Simulation summary

Within r2SCAN, BaSrOs₂Ir₂B₄ (P-4m2, tetragonal) is found to have a magnetic moment of 0.00 μB per formula unit.
zircon-type NbBO₄ was studied in r²SCAN+rVV10, where its magnetic moment equals 0.00 μB per formula unit.
Within r2SCAN, B1 scandium arsenide is found to have a magnetic moment of 0.00 μB per formula unit.
CuPO₄ (Pnma, orthorhombic) was studied in r2SCAN, where its magnetic moment equals 0.00 μB per formula unit.
Within AM05, NaCrHfTe₄ (Cm, monoclinic) (remark: other calculations of this phase find no net moment) is found to have a magnetic moment of 3.00 μB per formula unit.
Within r2SCAN, W₄CoIr₃ (Pmm2, orthorhombic) is found to have a magnetic moment of 0.00 μB per formula unit.
tetragonal TiSnO3 (P4mm) was studied in r²SCAN+rVV10, where its magnetic moment equals 0.00 μB per formula unit.
Co₁₆GeP₅ (P-1, triclinic) was studied in PBE (remark: another spin order may be lower), where its magnetic moment equals 13.2 μB per formula unit.
Mg₆ZnAlSbTe₇ (Pmn2₁, orthorhombic) was studied in r²SCAN+rVV10, where its magnetic moment equals 0.00 μB per formula unit.
Within r2SCAN, YAu3 (Cmcm) is found to have a magnetic moment of 0.00 μB per formula unit.
Within PBEsol, PtGa₂ (I4₁/acd, tetragonal) is found to have a magnetic moment of 0.00 μB per formula unit.
Within r²SCANh, Li₃BiS₄ (I-42m, tetragonal) is found to have a magnetic moment of 0.00 μB per formula unit.
Na₂InPuTe₄ (P2/m, monoclinic) was studied in r²SCAN+rVV10, where its magnetic moment equals 0.00 μB per formula unit.
PbNi₃Mn₄O₁₂ (R-3, rhombohedral) was studied in r2SCAN (remark: another spin order may be lower), where its magnetic moment equals 18.0 μB per formula unit.
Within r2SCAN, sodium silicide (P-43n, cubic) is found to have a magnetic moment of 0.00 μB per formula unit.
Within PBEsol, vanadium antimonide (Pnma, orthorhombic) is found to have a magnetic moment of 0.00 μB per formula unit.
Within r2SCAN, PaNiAg4 (Cmcm) (remark: the magnetic order is undecided) is found to have a magnetic moment of 0.08 μB per formula unit.
Within r2SCAN, NaSr₃PdO₆ (R-3c, rhombohedral) is found to have a magnetic moment of 1.00 μB per formula unit.
CsZr₃TiN₅ (R3m, rhombohedral) was studied in r²SCAN+rVV10, where its magnetic moment equals 0.00 μB per formula unit.
SrZnSn (P63/mmc) was studied in r2SCAN, where its magnetic moment equals 0.00 μB per formula unit.
Within r2SCAN, calcium metaborate (Pna2₁, orthorhombic) is found to have a magnetic moment of 0.00 μB per formula unit.
Within r2SCAN, WIr₂Co (Amm2, orthorhombic) (remark: other calculations of this phase find no net moment) is found to have a magnetic moment of 1.27 μB per formula unit.
LuPtGa (Pnma, orthorhombic) was studied in r2SCAN, where its magnetic moment equals 0.00 μB per formula unit.
Within r2SCAN, AlCrO₃(AsO₄) (P1, triclinic) is found to have a magnetic moment of 0.00 μB per formula unit.
MgEr2 (I4/mmm) was studied in PBEsol+SOC (remark: another spin order may be lower), where its magnetic moment equals 4.32 μB per formula unit.
Within optB86b-vdW, AuSe2 (P2/c) is found to have a magnetic moment of 0.00 μB per formula unit.
Within v2-sregTM, ErSF (P4/nmm, tetragonal) (remark: not the ground state) is found to have a magnetic moment of 2.98 μB per formula unit.
RbSeS (C2/c, monoclinic) was studied in r²SCAN+rVV10, where its magnetic moment equals 0.00 μB per formula unit.
KFe2F7 (Cmmm) was studied in r2SCAN, where its magnetic moment equals 0.00 μB per formula unit.
Within PBE, YbAu₂ (I4/mmm, tetragonal) is found to have a magnetic moment of 0.00 μB per formula unit.
Within HSE06, Mg₃₀CdZnO₃₂ (P4/mmm, tetragonal) is found to have a magnetic moment of 0.00 μB per formula unit.
barium cobaltite (C2/m, monoclinic) was studied in r2SCAN, where its magnetic moment equals 1.0 μB per formula unit.